DFT results

- Co2HfSi2 (space group No. 139): GGA-PBEsol minimum optical phonon frequency ω_min at the Γ point (imaginary modes negative) 142.7 cm^-1
- Pd8Ge (space group No. 139): PET-MAD-S 1.6 (machine-learned potential) minimum optical phonon frequency ω_min at the Γ point (imaginary modes negative) 82.70 cm^-1
- KHI2 (space group R-3m): WC minimum optical phonon frequency ω_min at the Γ point (imaginary modes negative) 38.19 cm^-1
- gamma-cesium lead triiodide, (001) plane strained biaxially by -0.5%: HSE minimum optical phonon frequency ω_min at the Γ point (imaginary modes negative) 14.80 cm^-1
- Au4CuSn (space group Cmmm): GGA-PBEsol minimum optical phonon frequency ω_min at the Γ point (imaginary modes negative) 62.57 cm^-1, electron-phonon mass enhancement parameter λ 0.482, electron mean free path λ (300 K) 9.569 nm
- LiSnP (space group No. 186): PET-OMAD-S (machine-learned potential) (remark: doubtful: it relaxed to a cell whose proportions differ from the given one's by over 8%) minimum optical phonon frequency ω_min at the Γ point (imaginary modes negative) 54.10 cm^-1
- Na2Li2Cd2Se3S (space group No. 5): PET-MAD-S 1.6 (machine-learned potential) minimum optical phonon frequency ω_min at the Γ point (imaginary modes negative) -53.80 cm^-1
- PdPtH6 (space group No. 148), (10-10) plane strained biaxially by -1.6%: r²SCAN minimum optical phonon frequency ω_min at the Γ point (imaginary modes negative) 124.8 cm^-1
- GeS2 (space group I-42d), +2.4% biaxial strain in the (110) plane: rev-vdW-DF2 (remark: doubtful: it relaxed to a cell whose proportions differ from the given one's by over 8%) minimum optical phonon frequency ω_min at the Γ point (imaginary modes negative) 88.24 cm^-1
- Sc4RhIn (space group No. 123): HSE minimum optical phonon frequency ω_min at the Γ point (imaginary modes negative) 79.29 cm^-1
- magnesium germanium phosphide (space group No. 122): SevenNet-0 (machine-learned potential) minimum optical phonon frequency ω_min at the Γ point (imaginary modes negative) 103.4 cm^-1
- h-boron nitride (space group No. 194), under uniaxial strain of -1.5% in the [1-100] direction: r²SCAN+rVV10 minimum optical phonon frequency ω_min at the Γ point (imaginary modes negative) 50.48 cm^-1
- HfTeSe2S2 (space group No. 2): rVV10 minimum optical phonon frequency ω_min at the Γ point (imaginary modes negative) 23.18 cm^-1
- BaRuZnGe2 (space group No. 119): GGA-PBEsol minimum optical phonon frequency ω_min at the Γ point (imaginary modes negative) 87.63 cm^-1, ρph(300 K) in the ab plane 33.94 micro-ohm cm, c-axis resistivity due to electron-phonon scattering at 300 K 127.9 micro-ohm cm, electron-phonon mass enhancement parameter λ 0.517, electron mean free path λ (300 K) 3.870 nm
- TiNiCu2 (space group No. 129): HSE minimum optical phonon frequency ω_min at the Γ point (imaginary modes negative) 90.42 cm^-1
- Ni4Au (space group No. 12), fixed Pt4Au cell: HSE (remark: doubtful: the run may have ended in a false, metastable or unconverged electronic or spin state) minimum optical phonon frequency ω_min at the Γ point (imaginary modes negative) -97.12 cm^-1
- Al2InGaAsSb3 (space group Amm2), on the lattice of Al2InGaPSb3: r²SCAN minimum optical phonon frequency ω_min at the Γ point (imaginary modes negative) 32.63 cm^-1
- AgSbSn2 (space group P4/mmm): GGA-PBEsol minimum optical phonon frequency ω_min at the Γ point (imaginary modes negative) 14.49 cm^-1
- SnZrBr6 (space group R-3): GGA-PBEsol minimum optical phonon frequency ω_min at the Γ point (imaginary modes negative) 36.81 cm^-1
- Cs2AuCdI (space group P4/nmm), at 8 GPa: PET-OMat-S (machine-learned potential) minimum optical phonon frequency ω_min at the Γ point (imaginary modes negative) 18.29 cm^-1
- HfIn5 (space group No. 65): HSE minimum optical phonon frequency ω_min at the Γ point (imaginary modes negative) 36.05 cm^-1
- CdHg2ZnTe4 (space group No. 115), (110) plane strained biaxially by +1%: r²SCAN minimum optical phonon frequency ω_min at the Γ point (imaginary modes negative) 22.28 cm^-1
- InSn (space group P4/mmm), at 1 GPa: optB88-vdW minimum optical phonon frequency ω_min at the Γ point (imaginary modes negative) 21.40 cm^-1
- Mg2Cd2HgSeTe4 (space group No. 8), (010) plane strained biaxially by -1%: r²SCAN minimum optical phonon frequency ω_min at the Γ point (imaginary modes negative) 20.21 cm^-1